Crystal & Symmetry & Method & Result \\
\hline
Mg$_3$Au & Pmmn, no. 59 & r²SCAN & formation energy -0.37 eV/atom \\
WPt$_5$ & R32, no. 155 & GGA-PBEsol & product of resistivity and electron mean free path in the ab plane 12.40 10⁻¹⁶ Ω m²; Voigt-Reuss-Hill Poisson ratio ν$_{VRH}$ 0.360; polycrystalline P-wave velocity 4.518 km/s; polycrystalline shear wave velocity 2.115 km/s; Debye temperature Θ$_D$ from the average sound velocity 287.3 K \\